Calculated properties

* NaNbO$_{2}$ [No. 194], electron transport: r2SCAN + SOC thermoelectric power at 600 K and a carrier density of 1e+18 cm⁻³ -770 uV/K, thermoelectric power at 600 K and a carrier density of 1e+19 cm⁻³ -572 uV/K, thermoelectric power at 600 K and a carrier density of 1e+20 cm⁻³ -375 uV/K, thermoelectric power at 600 K and a carrier density of 1e+21 cm⁻³ -192 uV/K
* Ac4SeS5 [Immm]: r2SCAN+rVV10 formation energy from the elements -2.4 eV/atom